| formula | space group | functional | k (film, λ = 365 nm) | refractive index n of the film at 365 nm |
|---|---|---|---|---|
| BiSnNb6 | Pm-3, cubic | r²SCAN, with independent particles | 3.14 | 2.86 |
| BeTe | F-43m | r²SCAN with the gap of HSE06, with independent particles | 0.00 | 3.05 |
| GaFe5Ge2 | I4/mmm, tetragonal | r²SCAN, with independent particles | 2.26 | 2.42 |
| LaYCr2O8 | I-4m2 | r²SCAN+U with the gap of HSE06, with independent particles | 0.06 | 2.11 |